Computed values

At the DFT (r2SCAN) level, Fe4Ni5 (Immm) shows a unit cell volume (18 atoms) of 202.1 Å³ and a volume per atom of 11.23 Å³. At the DFT-PBEsol level, TlPb7S8 (Fm-3m) shows a cell volume (Z = 4) of 1630 Å³. According to DFT-PBEsol, η-AuSn4 (Ccce) has a unit cell volume (Z = 4) of 496.6 Å³ and a volume per atom of 24.83 Å³. At the WC level, LaZr2Pb (Cmcm) shows a unit cell volume of 440.6 Å³ and a number of atoms in the cell of 16. According to DFT (LDA), UCr2 (Fd-3m) has a unit cell volume (Z = 8) of 334.2 Å³. According to DFT-PBEsol, AlB2N3 (Imm2) has a cell volume of 86.97 Å³, a number of atoms in the cell of 12 and a volume per atom of 7.247 Å³. At the r²SCAN+U level, BaFeF6 (I4/mmm) shows a cell volume (16 atoms) of 345.9 Å³ and a volume per atom of 21.62 Å³. According to PET-OMAD-S (machine-learned potential), Hf2Zr3VN6 (P3m1) has a unit cell volume of 132.4 Å³ and a number of formula units Z of 1. At the hybrid DFT (HSE06) level, Rb3K3TeS2Se3 (R3) shows a unit-cell volume (hexagonal axes, Z = 3) of 1359 Å³. At the DFT (r2SCAN) level, LaAgOS (Pcca) shows a cell volume (Z = 4) of 309.3 Å³. At the DFT-PBEsol level, AlInN2 (P4/mmm) shows a cell volume (4 atoms) of 42.82 Å³. At the PET-MAD-S 1.6 (machine-learned potential) level, cubic double perovskite Sr2ZnMoO6 shows a unit cell volume of 498.0 Å³ and a number of atoms in the cell of 40. According to DFT (r2SCAN), Tl2CsScF6 (I4/m) has a cell volume V (20 atoms) of 403.2 Å³. At the DFT (r2SCAN) level, Cr2ZnGe (P2_1/m) shows a unit-cell volume (8 atoms) of 119.4 Å³ and a volume per atom of 14.92 Å³. At the DFT-PBEsol level, WB2 (R-3m) shows a unit cell volume (hexagonal axes) of 162.9 Å³, a number of formula units Z of 6 and a volume per atom of 9.051 Å³. At the SevenNet-0 (machine-learned potential) level, Ni2Si (I4/mmm) (remark: doubtful) shows a conventional cell volume of 74.46 Å³, a number of atoms in the cell of 6 and a volume per atom of 12.41 Å³.